First-principles data

With DFT-r2SCAN, we obtain for CaNi2In2 in C2/m an electrons per atom (filled shells, Ni 3d) of 9.0, a band centre from the Fermi level (filled shells, Ni 3d) of -1.69 eV, an electrons per atom (filled shells, In 5s) of 1.3, a band centre from the Fermi level (filled shells, In 5s) of -5.87 eV, an electrons per atom (filled shells, In 5p) of 2.4 and a band centre from the Fermi level (filled shells, In 5p) of -2.89 eV.